Simulation summary

Crystal	Symmetry	System	Theory	Result
CsClF2	No. 58	-	r2SCAN	Cl quadrupolar coupling magnitude 140 MHz; highest Cl NQR frequency 70.0 MHz; principal component of the electric field gradient at the fluorine site 22.6 ×10²¹ V/m²; asymmetry parameter η of the F EFG tensor 0.00
Na6CoSe4	No. 186	-	r2SCAN shifted to the HSE06 gap	photon energy hν at the 1 per micron onset of direct absorption 2.85 eV; theoretical offset of the absorption onset above the band gap 0.01 eV; photon energy hν at the 10 per micron onset of direct absorption 3.02 eV; direct contribution to the absorption coefficient at 589 nm 0.00 per μm; theoretical maximum power conversion efficiency of a 0.5 μm thick solar cell from direct absorption 6.3 %
HfGe2F8	C2/m	(001) surface, ending in Ge over F, from the bulk band edges	r2SCAN+rVV10	E_vac − E_CBM 2.15 eV
Y3Pd2Zn3	No. 189	-	r2SCAN	heat of formation -0.60 eV atom⁻¹